Ti2Mo2SSe7 in P3m1; rev-vdW-DF2; cell volume V: 249.5 Å³; number of atoms in the cell: 12
ZnCoNb2 in No. 123; PET-OMat-S (machine-learned potential); unit cell volume: 61.07 Å³; number of formula units Z: 1; volume per atom: 15.27 Å³
MgHgPtGd in No. 216; DFT-PBE; unit cell volume (16 atoms): 342.6 Å³
Fe2CdO4 spinel ferrite; HSEsol; volume of the unit cell (56 atoms): 644.0 Å³; volume per atom: 11.50 Å³
Cs3Na3Sb2 in P3m1; DFT-HSE06; unit cell volume: 354.6 Å³; number of formula units Z: 1
Cu3Pt4Mg in No. 51; DFT-r2SCAN; unit cell volume (Z = 2): 222.4 Å³
Ga2TeSe in No. 160; PET-OMat-S+D3(BJ) (machine-learned potential); cell volume (hexagonal axes): 325.6 Å³; number of atoms in the cell: 12
Pb2BO3I in No. 150; DFT-PBE; volume of the conventional unit cell (Z = 1): 165.1 Å³